Crystal & Space group & System & Functional & Remark & Result \\
\hline
strontium tungsten nitride Sr3WN4 & Pmn21 & interstitial N (N_i), in the growth regime where the defect forms most readily & r²SCAN with HSE06 band edges & further charges may be stable & defect formation energy of the +1 charge state for E_F at the valence band edge 1.55 eV; defect formation energy of the 0 charge state for E_F at the valence band edge 2.30 eV; defect formation energy of the -1 charge state for E_F at the valence band edge 4.15 eV; defect formation energy of the -2 charge state for E_F at the valence band edge 7.45 eV; defect formation energy of the -3 charge state for E_F at the valence band edge 10.44 eV \\
silver bismuth oxide Ag2BiO3 & Pnna & - & r²SCAN & - & Ag 4d PDOS per atom integrated over occupied states 9.8; occupied Ag 4d band center relative to the Fermi level -3.19 eV; Bi 6s PDOS per atom integrated over occupied states 1.5; occupied Bi 6s band center relative to the Fermi level -9.24 eV; Bi 6p PDOS per atom integrated over occupied states 1.2; occupied Bi 6p band center relative to the Fermi level -5.11 eV \\